Calculated properties

Within rev-vdW-DF2, GeC [#156] is found to have a conventional cell volume of 77.02 Å³ and a number of formula units Z of 3. Within PET-OMat-S (machine-learned potential), AgAlSiSe4 [#82] is found to have a conventional cell volume of 356.6 Å³ and a number of atoms in the cell of 14.